Calculated properties

Within HSE06 + spin-orbit coupling, CB electrons in Ta4Co5As5 (I-4) is found to have a Seebeck coefficient at 300 K (doping 1e+18 per cm³) of -682 μV/K, a Seebeck coefficient at 300 K (doping 1e+19 per cm³) of -484 μV/K, a Seebeck coefficient at 300 K (doping 1e+20 per cm³) of -287 μV/K and a Seebeck coefficient at 300 K (doping 1e+21 per cm³) of -103 μV/K.